Simulation summary

When MgPtPd$_{2}$ (P4/mmm, #123) is calculated with PBEsol, the formation energy is -0.49 eV per atom.
We ran r2SCAN + spin-orbit coupling on HoAgSn (P6$_{3}$mc, #186) (remark: The undoped crystal's own electrons and holes change the coefficient by 10 μV/K or more up to 10²⁰ per cm³ at 300 K, up to 10²⁰ at 600 K and up to 10²¹ at 900 K, and the second set's often at heavier doping and lower temperature too. Those values, of which some even have their sign reversed, hang on the overlap, and on giving electrons and holes the same relaxation time. r2SCAN can close a real gap. In the DFT code and without spin-orbit coupling, HSE06 gives these bands no gap) and found that its undoped carriers of each sign (300 K) is 4.2e+20 per cm³, its undoped carriers of each sign (600 K) is 4.4e+20 per cm³ and its undoped carriers of each sign (900 K) is 5e+20 per cm³.
When K$_{4}$Mo$_{3}$O$_{7}$(O$_{2}$)$_{4}$·2H$_{2}$O (P-1, #2) is calculated with HSE06, the theoretical least direct gap is 4.04 eV and the theoretical band gap with spin-orbit coupling is 4.03 eV.
When the (010) surface of Ru3CuAl6 (Amm2) (8.7 Å film) is calculated with PBEsol, the density of states within about 0.2 eV of the Fermi level is 0.418 states/eV per atom.
We ran r2SCAN+rVV10 on Ba$_{2}$PtBi$_{5}$ (I4mm, #107) and found that its permittivity at 633 nm (ε1) is -4.5 and its permittivity at 633 nm (ε2) is 17.
We ran r2SCAN + spin-orbit coupling on SbBO$_{3}$ (C2/c, #15) and found that its valence spin splitting is 0.00 meV, its valence spin splitting coefficient α is 0.00 eV Å, its conduction spin splitting is 0.00 meV and its conduction spin splitting coefficient α is 0.00 eV Å.
When ZnInAsTe (R3m, #160) (at 600 K) is calculated with r2SCAN+rVV10, the cubic forces at classical thermal displacements percent of harmonic is 28, the four phonon percent of heat carrying phonons scattering is 25 and the tunnelling percent of conductivity is 2.
We ran G0W0+BSE on a 2D form of Bi$_{2}$STeI$_{2}$ (Pm, #6) (1 layer) and found that its binding energy of the lowest direct exciton is 0.637 eV and its energy of the lowest bright exciton is 2.215 eV.
We ran r2SCAN on Zr$_{3}$NiIr$_{2}$Zn$_{2}$Ga (Amm2, #38) and found that its mean Bader charge (Zr) is 1.67 e, its mean Bader charge (Ni) is -0.86 e, its mean Bader charge (Ir) is -1.92 e, its mean Bader charge (Zn) is -0.12 e and its mean Bader charge (Ga) is -0.07 e.
We ran r2SCAN+rVV10 on TlCdAsBr$_{6}$ (P312, #149) and found that its band centre from the valence band top (filled shells, As 4s) is -9.69 eV, its electrons per atom (filled shells, As 4p) is 2.4, its electrons per atom (filled shells, Br 4p) is 5.4 and its band centre from the valence band top (filled shells, Br 4p) is -2.01 eV.
When RhPS$_{4}$ (P-1, #2) (at 600 K) is calculated with r2SCAN+rVV10, the median speed (heat carriers along the worst direction) is 1.1 km/s and the median lifetime (heat carriers along the worst direction) is 7.8 ps.
When Na$_{5}$NbO$_{5}$ (C2/c, #15) is calculated with r2SCAN, the bulk over shear modulus is 1.94, the longitudinal sound speed is 5.73 km/s, the transverse sound speed is 3.17 km/s, the mean sound speed is 3.53 km/s, the Debye temperature is 437 K and the minimum lattice thermal conductivity is 1.2 W/(m K).